Computed values

| formula | space group | method | result |
|---|---|---|---|
| chalcopyrite MgSiN2 | I-42d | DFT-LDA | unit cell volume 167.0 Å³; number of atoms in the cell 16; volume per atom 10.44 Å³ |
| Ti2Nb2Co3Ru | No. 69 | DFT (PBEsol) | unit cell volume 442.5 Å³; number of atoms in the cell 32 |
| C8H10ClN3O2 | No. 2 | r2SCAN+rVV10 | unit cell volume 457.0 Å³; number of formula units Z 2 |
| Li5InO4 | C2/m | MACE-MPA-0+D3(BJ) (machine-learned potential) | unit cell volume 213.2 Å³; number of atoms in the cell 20 |